When Lu3Fe2Co6Ni in R-3m, #166 is calculated with PET-OMat-S (machine-learned potential), the C44 is 41.87 GPa, the Hill-averaged Poisson ratio is 0.335, the aggregate compressional wave velocity VP is 4.190 km s⁻¹, the aggregate shear-wave velocity VS is 2.087 km s⁻¹ and the Debye temperature derived from elastic moduli is 288.8 K.
When MoPt5 in P-62m, #189 is calculated with PET-OMAD-S (machine-learned potential), the C44 is 59.35 GPa, the Hill-averaged Poisson ratio is 0.370, the aggregate compressional wave velocity VP is 4.372 km s⁻¹, the aggregate shear-wave velocity VS is 1.987 km s⁻¹ and the Debye temperature derived from elastic moduli is 270.9 K.
We ran r²SCAN on WMn2Zn in P4/mmm (remark: doubtful) and found that its C44 is 92.82 GPa, its Hill-averaged Poisson ratio is 0.241, its aggregate compressional wave velocity VP is 4.518 km s⁻¹, its aggregate shear-wave velocity VS is 2.637 km s⁻¹ and its Debye temperature derived from elastic moduli is 358.7 K.
When MoNb3C2N2 in P4/mmm, #123 is calculated with PET-OMat-S (machine-learned potential), the C44 is 84.59 GPa, the Hill-averaged Poisson ratio is 0.315, the aggregate compressional wave velocity VP is 7.646 km s⁻¹, the aggregate shear-wave velocity VS is 3.974 km s⁻¹ and the Debye temperature derived from elastic moduli is 595.5 K.
When Cd2Hg6S5Te3 in P3m1, #156 is calculated with Stillinger-Weber (force field), the C44 is 19.09 GPa, the Hill-averaged Poisson ratio is 0.337, the aggregate compressional wave velocity VP is 3.295 km s⁻¹, the aggregate shear-wave velocity VS is 1.633 km s⁻¹ and the Debye temperature derived from elastic moduli is 179.8 K.
When VFe2Ni3 in P4/mmm, #123 is calculated with MACE-MPA-0 (machine-learned potential), the C44 is 126.1 GPa, the Hill-averaged Poisson ratio is 0.298, the aggregate compressional wave velocity VP is 6.307 km s⁻¹, the aggregate shear-wave velocity VS is 3.385 km s⁻¹ and the Debye temperature derived from elastic moduli is 497.8 K.
When Tl2ZnSiTe4 in I-42m, #121 is calculated with SevenNet-0 (machine-learned potential), the C44 is 3.25 GPa, the Hill-averaged Poisson ratio is 0.395, the aggregate compressional wave velocity VP is 2.166 km s⁻¹, the aggregate shear-wave velocity VS is 0.903 km s⁻¹ and the Debye temperature derived from elastic moduli is 95.75 K.
When Pt3Cu4 in R3m is calculated with EAM (force field), the C44 is 42.24 GPa, the Hill-averaged Poisson ratio is 0.372, the aggregate compressional wave velocity VP is 3.857 km s⁻¹, the aggregate shear-wave velocity VS is 1.742 km s⁻¹ and the Debye temperature derived from elastic moduli is 248.6 K.
When TaAg2In in P4mm is calculated with PET-OMAD-S (machine-learned potential), the C44 is 57.29 GPa, the Hill-averaged Poisson ratio is 0.339, the aggregate compressional wave velocity VP is 3.872 km s⁻¹, the aggregate shear-wave velocity VS is 1.911 km s⁻¹ and the Debye temperature derived from elastic moduli is 244.8 K.
We ran PET-OMat-S (machine-learned potential) on Mo8Zn in I4/mmm and found that its C44 is 77.24 GPa, its Hill-averaged Poisson ratio is 0.340, its aggregate compressional wave velocity VP is 5.701 km s⁻¹, its aggregate shear-wave velocity VS is 2.807 km s⁻¹ and its Debye temperature derived from elastic moduli is 375.2 K.
When MnFe4Pt15 in P4/mmm, #123 is calculated with PET-OMat-S (machine-learned potential), the C44 is 104.1 GPa, the Hill-averaged Poisson ratio is 0.325, the aggregate compressional wave velocity VP is 4.151 km s⁻¹, the aggregate shear-wave velocity VS is 2.112 km s⁻¹ and the Debye temperature derived from elastic moduli is 286.1 K.
We ran MACE-MPA-0+D3(BJ) (machine-learned potential) on BaSrTe2O6 in R-3, #148 and found that its C44 is 16.99 GPa, its Hill-averaged Poisson ratio is 0.306, its aggregate compressional wave velocity VP is 3.675 km s⁻¹, its aggregate shear-wave velocity VS is 1.944 km s⁻¹ and its Debye temperature derived from elastic moduli is 240.1 K.